{"formula": "monoclinic SrSeO3", "sg": "P2_1/m, No. 11", "case": "fluorine on the oxygen site, on the 2e position, fractional coordinates 0.83, 0.25, 0.89", "xc": "r2SCAN with HSE06 band edges", "unpaired electrons (charge +1)": 0.00, "unpaired electrons (charge 0)": 1, "unpaired electrons (charge -1)": 0.00}
{"formula": "rhombohedral Cr2Ta2O11", "sg": "R-3m, No. 166", "case": "vacant oxygen site, Wyckoff position 18h (0.16, 0.84, 0.6)", "xc": "r2SCAN+rVV10 with HSE06 band edges", "remark": "further charges may be stable", "unpaired electrons (charge +2)": 0.00, "unpaired electrons (charge +1)": 1}
{"formula": "cubic BaTaF7", "sg": "Pa-3, No. 205", "case": "molybdenum on the tantalum site", "xc": "r2SCAN with HSE06 band edges", "remark": "Its formation energy is below zero at every Fermi level, so either the crystal takes up this defect in bulk, or a competing phase that would limit it isn't listed", "unpaired electrons (charge +1)": 0.00, "unpaired electrons (charge 0)": 1, "unpaired electrons (charge -1)": 2}
{"formula": "β-La2WO6", "sg": "P2_12_12_1, No. 19", "case": "tungsten self-interstitial", "xc": "r2SCAN with HSE06 band edges", "remark": "further charges may be stable", "unpaired electrons (charge +6)": 0.00, "unpaired electrons (charge +5)": 1, "unpaired electrons (charge +3)": 1, "unpaired electrons (charge +2)": 2, "unpaired electrons (charge +1)": 1, "unpaired electrons (charge 0)": 0.00}
{"formula": "hexagonal Y3CuSiS7", "sg": "P6_3, No. 173", "case": "vacant silicon site", "xc": "r2SCAN with HSE06 band edges", "remark": "further charges may be stable", "unpaired electrons (charge +2)": 0.00, "unpaired electrons (charge +1)": 1, "unpaired electrons (charge 0)": 0.00, "unpaired electrons (charge -2)": 0.00, "unpaired electrons (charge -4)": 0.00}
{"formula": "cubic Lu3Al5O12", "sg": "Ia-3d, No. 230", "case": "lutetium self-interstitial", "xc": "r2SCAN with HSE06 band edges", "remark": "further charges may be stable", "unpaired electrons (charge +3)": 0.00, "unpaired electrons (charge +2)": 1, "unpaired electrons (charge +1)": 0.00}
{"formula": "tetragonal Mg2B24C", "sg": "P-4n2, No. 118", "case": "vacant magnesium site, crystallographic site 2c, frac. coords. [0, 0.5, 0.25]", "xc": "r2SCAN with HSE06 band edges", "remark": "further charges may be stable", "unpaired electrons (charge -1)": 1, "unpaired electrons (charge -2)": 0.00}
{"formula": "gamma-TeO2", "case": "vacant tellurium site", "xc": "r2SCAN with HSE06 band edges", "unpaired electrons (charge +2)": 0.00, "unpaired electrons (charge +1)": 1, "unpaired electrons (charge 0)": 2, "unpaired electrons (charge -4)": 0.00}
{"formula": "M-YTaO4", "sg": "C2/c", "case": "Ta on Y's site", "xc": "r2SCAN with HSE06 band edges", "unpaired electrons (charge +2)": 0.00, "unpaired electrons (charge +1)": 1, "unpaired electrons (charge -1)": 1, "unpaired electrons (charge -2)": 0.00, "unpaired electrons (charge -4)": 0.00}
{"formula": "α-CaAlF5", "sg": "C2/c, No. 15", "case": "vacant fluorine site, Wyckoff position 8f (0.22, 0.02, 0.61)", "xc": "r2SCAN with HSE06 band edges", "unpaired electrons (charge +1)": 0.00, "unpaired electrons (charge 0)": 1, "unpaired electrons (charge -1)": 0.00}
{"formula": "9R-BaSiO3", "case": "potassium on the barium site, crystallographic site 6c, frac. coords. [0, 0, 0.21]", "xc": "r2SCAN with HSE06 band edges", "remark": "further charges may be stable", "unpaired electrons (charge 0)": 1, "unpaired electrons (charge -1)": 0.00}
{"formula": "orthorhombic Rb2Mg5As4", "sg": "Cmcm, No. 63", "case": "oxygen on the arsenic site, Wyckoff position 8f (0, 0.27, 0.1)", "xc": "r2SCAN+rVV10 with HSE06 band edges", "unpaired electrons (charge +1)": 0.00, "unpaired electrons (charge 0)": 1, "unpaired electrons (charge -1)": 0.00}